Q: What does r2SCAN meta-GGA give for AgSF (P-1)?
A: The states at the Fermi level is 0.14 per eV per atom.

Task: estimate the r2SCAN meta-GGA result for LaRhGe2 (Cmcm).
Answer: states at the Fermi level 0.44 per eV per atom

Q: What does r2SCAN+U give for EuCrF5 (P21/c)?
A: The states at the Fermi level is 0.68 per eV per atom.

Q: What does r2SCAN meta-GGA give for Ca5Mg19Si12 (P-62m)?
A: The states at the Fermi level is 0.092 per eV per atom.

Q: What does r2SCAN meta-GGA give for SrPd2GaAl (P4/nmm)?
A: The states at the Fermi level is 0.57 per eV per atom.

Q: What does r2SCAN meta-GGA give for TaRu2Zn (Fm-3m)?
A: The states at the Fermi level is 0.83 per eV per atom.

Q: What does r2SCAN+U give for Co6(P3O10)(P2O7)2 (P21/m)?
A: The states at the Fermi level is 0.16 per eV per atom.

Task: estimate the r2SCAN meta-GGA result for V4Rh3Ir (Pmc21).
Answer: states at the Fermi level 0.43 per eV per atom

Task: estimate the r2SCAN meta-GGA result for LaSc4Au5 (P4/mmm).
Answer: states at the Fermi level 0.60 per eV per atom

Q: What does r2SCAN meta-GGA give for InGa2Al (P4/mmm)?
A: The states at the Fermi level is 0.41 per eV per atom.

Q: What does r2SCAN meta-GGA give for Y2AgSi3 (Fmmm)?
A: The states at the Fermi level is 0.25 per eV per atom.

Task: estimate the r2SCAN meta-GGA result for Sr2Pd6ZnSi (C2/m).
Answer: states at the Fermi level 0.32 per eV per atom

Task: estimate the r2SCAN meta-GGA result for UTcS3 (Pnma).
Answer: states at the Fermi level 0.45 per eV per atom

Task: estimate the r2SCAN meta-GGA result for Zr4Fe2Al5 (P2/m).
Answer: states at the Fermi level 0.49 per eV per atom

Task: estimate the r2SCAN meta-GGA result for MnCu3 (P63/mmc).
Answer: states at the Fermi level 0.40 per eV per atom

Q: What does r2SCAN meta-GGA give for Nb3Ni6Al2 (Im-3m)?
A: The states at the Fermi level is 0.82 per eV per atom.

Task: estimate the r2SCAN meta-GGA result for Sr3Ga4Sn4 (Immm).
Answer: states at the Fermi level 0.32 per eV per atom

Task: estimate the r2SCAN meta-GGA result for Ta2AuC (R-3m).
Answer: states at the Fermi level 0.48 per eV per atom

Q: What does r2SCAN meta-GGA give for Ba2PdGa5 (Cmcm)?
A: The states at the Fermi level is 0.31 per eV per atom.

Q: What does r2SCAN meta-GGA give for Fe3Pd12Pt (P4/mmm)?
A: The states at the Fermi level is 0.75 per eV per atom.

Task: estimate the r2SCAN meta-GGA result for ZrTiRh4Zn2 (P4/mmm).
Answer: states at the Fermi level 0.16 per eV per atom

Q: What does r2SCAN meta-GGA give for Zr4InN2 (Cmcm)?
A: The states at the Fermi level is 0.36 per eV per atom.

Task: estimate the r2SCAN meta-GGA result for Ta2NiRh (I4/mmm).
Answer: states at the Fermi level 0.70 per eV per atom

Q: What does r2SCAN meta-GGA give for Ti3V3Ir2 (Pmm2)?
A: The states at the Fermi level is 0.70 per eV per atom.

Task: estimate the r2SCAN meta-GGA result for KCdIn6 (P4/mmm).
Answer: states at the Fermi level 0.28 per eV per atom

Q: What does r2SCAN meta-GGA give for Y2RuSn (P4/mmm)?
A: The states at the Fermi level is 0.38 per eV per atom.

Task: estimate the r2SCAN meta-GGA result for ScTiCoRu (P4mm).
Answer: states at the Fermi level 0.31 per eV per atom

Q: What does r2SCAN meta-GGA give for BaNi4Ga2 (P42/mnm)?
A: The states at the Fermi level is 0.48 per eV per atom.

Q: What does r2SCAN meta-GGA give for YSc2Cu2 (Cmcm)?
A: The states at the Fermi level is 0.88 per eV per atom.

Q: What does r2SCAN meta-GGA give for Rh6Sn5B2 (P-62m)?
A: The states at the Fermi level is 0.25 per eV per atom.

Task: estimate the r2SCAN meta-GGA result for La4Rh (Pm).
Answer: states at the Fermi level 1.09 per eV per atom

Task: estimate the r2SCAN meta-GGA result for La5NiAu2 (Pbam).
Answer: states at the Fermi level 1.18 per eV per atom